According to DFT-r2SCAN, TiNbVZn (P4mm, no. 99) has a Ti 3d projected DOS at the Fermi level (states/eV per Ti atom) of 1.09, a Nb 4d projected DOS at the Fermi level (states/eV per Nb atom) of 0.95, a V 3d projected DOS at the Fermi level (states/eV per V atom) of 1.34 and a Zn 3d projected DOS at the Fermi level (states/eV per Zn atom) of 0.020.